Calculations on Al(100) on RuAl2(001) with r²SCAN+rVV10 (remark: this method failed a lab check: work of separation) yield a work of separation of 2.70 J/m². Calculations on Pn-3m Cu2O(110) on I41/amd Mg2NF(001) with r²SCAN+rVV10 yield a work of separation of 1.86 J/m², a shortest distance across of 1.83 Å and an interface dipole of 1.04 eV. With r²SCAN+rVV10, we obtain for NiSb(10-10) on Co2B(101) a work of separation of 2.31 J/m², a shortest distance across of 2.00 Å and a contact potential of 0.262 eV. With r²SCAN+rVV10, we obtain for Ca2Pt3O8(0001) on 4H SiC(0001)A a work of separation of 3.79 J/m², a shortest distance across of 1.65 Å and an interface dipole of -1.99 eV. Calculations on ZrH2(101) on Sr3BiN(110) with r²SCAN+rVV10 (remark: this method failed a lab check: work of separation) yield a work of separation of 0.64 J/m². Calculations on Co2Si(001) on Cs2HgO2(110) with r²SCAN+rVV10 (remark: this method failed a lab check: work of separation) yield a work of separation of 1.65 J/m². With r²SCAN+rVV10, we obtain for Y2SiO5(10-1) on BaSiF6(11-20) a work of separation of 0.78 J/m², a shortest distance across of 2.34 Å and an interface dipole of 0.19 eV. Calculations on P4/mmm MnPt(110) on R-3m RbSmO2(10-14) with r²SCAN+rVV10 (remark: this method failed a lab check: work of separation) yield a work of separation of 1.43 J/m². With r²SCAN+rVV10, we obtain for BaAgP(0001) on Y3TaO7(110) a work of separation of 0.64 J/m², a shortest distance across of 2.57 Å and an interface dipole of -0.51 eV. Calculations on TiAlN2(001) [rock salt (100)] on LiGa(100) with r²SCAN+rVV10 yield a work of separation of 1.52 J/m², a shortest distance across of 1.99 Å and a contact potential of -2.15 eV. With r²SCAN+rVV10, we obtain for Zn2SnO4(101) [spinel (111)] on V2O5(001) a work of separation of 0.569 J/m², a shortest distance across of 2.00 Å and an interface dipole of -2.15 eV. With r²SCAN+rVV10, we obtain for RbH(100) on SrS(100) a work of separation of 0.607 J/m², a shortest distance across of 2.82 Å and an interface dipole of -1.89 eV. Calculations on FeSe2(101) on BiS2(10-1) with r²SCAN+rVV10 yield a work of separation of 0.799 J/m², a shortest distance across of 2.29 Å and an interface dipole of -0.468 eV. With r²SCAN+rVV10, we obtain for Ti3InN(110) on Bi4Si3O12(110) (remark: this method failed a lab check: work of separation) a work of separation of 3.62 J/m². With r²SCAN+rVV10, we obtain for PtSi(100) on 4H SiC(0001)A (remark: this method failed a lab check: work of separation) a work of separation of 4.41 J/m². With r²SCAN+rVV10, we obtain for Fm-3m CrN(100) on I4/mmm SnF4(001) a work of separation of 0.98 J/m², a shortest distance across of 2.04 Å and an interface dipole of -3.02 eV. With r²SCAN+rVV10, we obtain for Fm-3m Rb2O(111) on P63/mmc MoS2(0001) a work of separation of 0.410 J/m², a shortest distance across of 3.30 Å and an interface dipole of -2.90 eV. Calculations on I41md NbP(101) on Cmcm BaPd(010) with r²SCAN+rVV10 yield a work of separation of 1.88 J/m², a shortest distance across of 2.37 Å and a contact potential of 3.26 eV. Calculations on LaS(100) on BP(110) with r²SCAN+rVV10 (remark: this method failed a lab check: work of separation) yield a work of separation of 1.47 J/m². With r²SCAN+rVV10, we obtain for P41212 Ti5Si4(001) on Fm-3m MgO(100) (remark: this method failed a lab check: work of separation) a work of separation of 1.32 J/m². Calculations on Fm-3m Ag(110) on F-43m SiGe(110) with r²SCAN+rVV10 (remark: this method failed a lab check: work of separation) yield a work of separation of 1.82 J/m². With r²SCAN+rVV10, we obtain for ThNiSn(110) on ZnF2(100) a work of separation of 1.74 J/m², a shortest distance across of 2.20 Å and an interface dipole of -1.85 eV. With r²SCAN+rVV10, we obtain for V2MoO8(010) on InSe(0001) [P63/mmc] a work of separation of 0.31 J/m², a shortest distance across of 3.24 Å and an interface dipole of 0.50 eV. Calculations on Al(111) on TmIn3(111) with r²SCAN+rVV10 yield a work of separation of 1.50 J/m², a shortest distance across of 2.78 Å and a contact potential of -0.0662 eV.